Formula	Space group	System	Method	Remark	Result
calcite-type VBO₃	R3̄c	-	r2SCAN+DMFT on the frontier bands at 600 K	-	instantaneous on-site magnetic moment along a single axis from dynamical mean-field theory applied to the frontier bands 2 μB
Rb₂Mg₇Mo₁₂O₃₂	R3̄m	-	r2SCAN, with faces that a learned potential relaxed and DFT didn't	-	energy of formation of a 5 nm nanocrystal based on surface slabs optimised with an ML potential instead of DFT -2.248 eV/atom
Cs₂VTe₂Se	C2/m	-	HSE06	-	calculated bandgap energy 1.76 eV
PbMgSSe	C2/m	-	GLLB-SC	-	calculated min. direct gap 3.376 eV
Ba₂GaO₃	C2/m	-	r2SCAN	-	heat of formation -2.41 eV/atom
BaCaMgAu2	I-4m2	-	r2SCAN	-	resistivity–mean free path product along the worst axis 20.0 ×10⁻¹⁶ Ω m²
AgZn₂GaSe₄ (0 0 1) surface	I4̄2m	terminated by half a plane of Zn over 2 Se	r2SCAN	-	specific surface energy 0.46 J/m²
C7H10O5	P1	at 2 GPa	r2SCAN+D3(BJ)	-	longest C–neighbour distance in the first coordination sphere 1.496 Å; relative change in volume ΔV/V0 -10.96 %
cubic Pd₃Sn(100) on a tetragonal Ba₄As₂O(001) substrate	-	-	r2SCAN+rVV10	this method failed a lab check: work of separation	W_sep 1.57 J/m²
VPd2Au	P4/mmm	-1.5% uniaxial strain along [100]	TM	-	volume per atom 14.8 Å^3/atom
Pd₇Al₃	C2/m	-	r2SCAN	-	CIELAB lightness L* 82; CIELAB b* 3; chroma in the CIE L*a*b* colour space 3
Gd₃InN	Pm3̄m	-	r2SCAN+rVV10	-	compression modulus 89 GPa